DFT results

Mg2ZnTe3 (space group Cc), Va(Te) center, crystallographic site 4a located at 0.38, 0.08, 0.14 / DD-RSH-CAM / transition level ε(2+/0) measured from the VBM: 1.78 eV / transition level ε(2+/0) measured down from the CBM: 1.76 eV / transition level ε(0/2-) measured from the VBM: 2.62 eV / transition level ε(0/2-) measured down from the CBM: 0.92 eV
YTiCo2 (space group P4/mmm) / r²SCAN / bulk modulus K: 107 GPa
NaAgCdS2 (space group P3m1) / r²SCAN / ΔE_f: -0.75 eV per atom
Co4Ga (space group P-1) / r²SCAN / volume scaling exponent of the magnetic moment: 0.49 / bulk modulus (K): 183 GPa